{"compound": "tetragonal Y₅Pd₂Te", "space_group": "I4/mcm, tetragonal", "method": "DFT-r2SCAN", "DOS at EF with SOC [per eV per atom]": 0.78}
{"compound": "tetragonal Mn₆GaSnC₂", "space_group": "P4/mmm, tetragonal", "method": "DFT-r2SCAN", "DOS at EF with SOC [per eV per atom]": 0.44}